DFT results

r²SCAN+U gives trigonal Ti₂CoSr₃O₉ (space group P-3m1) an energy above the convex hull of 24 meV/atom and a density of 5.42 g/cm^3. r²SCAN+rVV10 gives tetragonal YbOBr (space group P4/nmm) an energy above the convex hull of 5 meV/atom, an E_coh of 5.07 eV atom⁻¹, a density of 7.65 g/cm^3 and a heat of formation with spin-orbit effects included of -2.919 eV atom⁻¹. In the lab, it shows a density of 7.504 g/cm³. r²SCAN+rVV10 gives Ag2ScCl5 (space group Cmcm) an energy above the convex hull of 78 meV/atom, an E_coh of 3.65 eV atom⁻¹ and a density of 3.46 g/cm^3. r²SCAN+rVV10 gives Pb2HCl5 (space group Cmcm) an energy above the convex hull of 131 meV/atom, an E_coh of 3.01 eV atom⁻¹, a density of 3.84 g/cm^3 and a heat of formation with spin-orbit effects included of -1.047 eV atom⁻¹. r2SCAN gives orthorhombic Cd₂CuNaF₈ (space group Cmmm) an energy above the convex hull of 33 meV/atom, an E_coh of 3.47 eV atom⁻¹ and a density of 4.69 g/cm^3. r²SCAN+rVV10 gives Cs2YbCl4 (space group I4/mmm) an energy above the convex hull of 6 meV/atom, an E_coh of 3.82 eV atom⁻¹, a density of 3.97 g/cm^3 and a heat of formation with spin-orbit effects included of -2.515 eV atom⁻¹. r2SCAN predicts that KSrB5O9 (space group P21/c) has an energy above the convex hull of 0.0 meV/atom, an E_coh of 6.44 eV atom⁻¹ and a density of 2.85 g/cm^3. r²SCAN+rVV10 predicts that AgC4N3 (space group Ima2) has an energy above the convex hull of 525 meV/atom, an E_coh of 5.54 eV atom⁻¹ and a density of 2.77 g/cm^3. r²SCAN+rVV10 gives trigonal Tl₃K₆Cl₁₄ (space group P3) an energy above the convex hull of 49 meV/atom, an E_coh of 3.00 eV atom⁻¹, a density of 3.31 g/cm^3 and a heat of formation with spin-orbit effects included of -1.647 eV atom⁻¹. r²SCAN+rVV10 gives rhombohedral TaTl₃Se₃S (space group R3m) an energy above the convex hull of 0.0 meV/atom, an E_coh of 4.03 eV atom⁻¹, a density of 7.38 g/cm^3 and a heat of formation with spin-orbit effects included of -0.651 eV atom⁻¹. r2SCAN predicts that tetragonal AlCo₂Nb₂Sb (space group I-42d) has an energy above the convex hull of 40 meV/atom, an E_coh of 5.13 eV atom⁻¹, a density of 7.59 g/cm^3 and a heat of formation with spin-orbit effects included of -0.386 eV atom⁻¹. r2SCAN gives Li2ScCl5 (space group Cmcm) an energy above the convex hull of 56 meV/atom, an E_coh of 3.91 eV atom⁻¹ and a density of 2.07 g/cm^3. r²SCAN+rVV10 predicts that Tl2LaPrS4 (space group P2/m) (remark: 4f levels left out) has an energy above the convex hull of 4 meV/atom, a density of 5.95 g/cm^3 and a heat of formation with spin-orbit effects included of -1.666 eV atom⁻¹. r²SCAN+rVV10 predicts that monoclinic TmLaNa₂Te₄ (space group P2/m) (remark: 4f levels left out) has an energy above the convex hull of 12 meV/atom, a density of 5.56 g/cm^3 and a heat of formation with spin-orbit effects included of -1.569 eV atom⁻¹. r²SCAN+rVV10 gives CdBeTe2 (space group P-4m2) an energy above the convex hull of 57 meV/atom, an E_coh of 2.99 eV atom⁻¹, a density of 5.57 g/cm^3 and a heat of formation with spin-orbit effects included of -0.423 eV atom⁻¹. r²SCAN+U gives LiMnP4O12 (space group P1) an energy above the convex hull of 22 meV/atom and a density of 2.66 g/cm^3. r2SCAN gives orthorhombic NpBaK₂O₅ (space group Immm) an energy above the convex hull of 11 meV/atom, an E_coh of 5.24 eV atom⁻¹, a density of 5.40 g/cm^3 and a heat of formation with spin-orbit effects included of -2.790 eV atom⁻¹. r²SCAN+rVV10 gives triclinic AsCl₁₁ (space group P-1) an energy above the convex hull of 71 meV/atom, an E_coh of 1.83 eV atom⁻¹ and a density of 2.51 g/cm^3. r²SCAN+U gives Ca3Fe2Hf2SiO12 (space group I41/acd) an energy above the convex hull of 0.0 meV/atom, a density of 5.38 g/cm^3 and a heat of formation with spin-orbit effects included of -3.153 eV atom⁻¹. r²SCAN+rVV10 gives trigonal K₂CsBr₃ (space group P-3m1) an energy above the convex hull of 22 meV/atom, an E_coh of 3.16 eV atom⁻¹ and a density of 3.23 g/cm^3. r²SCAN+rVV10 predicts that Tl2SiTe3 (space group P-1) has an energy above the convex hull of 22 meV/atom, an E_coh of 3.08 eV atom⁻¹, a density of 6.70 g/cm^3 and a heat of formation with spin-orbit effects included of -0.196 eV atom⁻¹. r²SCAN+rVV10 gives monoclinic Hg₂KBr₅ (space group P2₁/m) an energy above the convex hull of 29 meV/atom, an E_coh of 2.11 eV atom⁻¹, a density of 5.31 g/cm^3 and a heat of formation with spin-orbit effects included of -0.882 eV atom⁻¹. r²SCAN+rVV10 predicts that BaSb2O4 (space group C2/m) has an energy above the convex hull of 7 meV/atom, an E_coh of 4.76 eV atom⁻¹, a density of 5.11 g/cm^3 and a heat of formation with spin-orbit effects included of -2.007 eV atom⁻¹. r²SCAN+U predicts that monoclinic FeVP₂O₈ (space group P2₁/m) has an energy above the convex hull of 22 meV/atom and a density of 3.54 g/cm^3.